DFT results

Crystal	Symmetry	System	Method	Tensile surface stress τ averaged over in-plane directions [N/m]
SrPd2Bi2	P4/nmm	(100) surface, ending in SrPd2Bi2 over SrPd2Bi2	r²SCAN+rVV10	1.6
Y3 Zn4 Zr1(201) surface	P4/mmm	terminated by a half layer of Y, with Zn, Y, Zn and Zr beneath	r²SCAN	1.3
rocksalt yttrium(III) nitride(110) surface	-	terminated by a half layer of YN, with YN beneath	r²SCAN	0.7
Ni1 Sc3 Si3(010) surface	C2/m	Ni1 Sc3 Si3-terminated, with Ni1 Sc3 Si3 beneath	r²SCAN	1.2
CrVO4-type iron orthovanadate(010) surface	-	terminated by a half layer of Fe, with 2 O beneath	r²SCAN+U	-2.3
platinum digermanide(101) surface	Pnnm	Ge-terminated, with Pt beneath	r²SCAN	0.4
Fe3 Sc2 Si1(10-10) surface	P63/mmc	Sc2Fe-terminated, with 2 Fe beneath	r²SCAN	1.2
Co1 In3(111) surface	P42/mnm	terminated by a half layer of In, with In beneath	r²SCAN	1.7
YPdGa2Al4	P4/mmm	(001) surface, ending in half a plane of Y over Ga	r²SCAN	0.6
TiIr	Pm-3m	(111) surface, ending in half a plane of Ir over Ti	r²SCAN	1.7
Mg11 Pd1 Y1(001) surface	C2/m	terminated by a half layer of MgPd, with 2 Mg beneath	r²SCAN	0.2
Pd1 Sn1 Y1(100) surface	Pnma	Y-terminated, with PdSn beneath	r²SCAN	0.6
thortveitite-type magnesium diarsenate(110) surface	C2/m	terminated by 2 O, with Mg beneath	r²SCAN	1.7
Mg1 Se2 Zn1(102) surface	I-42d	Mg1 Se2 Zn1-terminated, with Mg1 Se2 Zn1 beneath	r²SCAN+rVV10	0.2
Bi4 O7(110) surface	P-1	Bi-terminated, with O beneath	r²SCAN	0.1
Ga2 Ge1 Se1(001) surface	I-42d	terminated by a half layer of Ga, with GeSe beneath	r²SCAN	0.2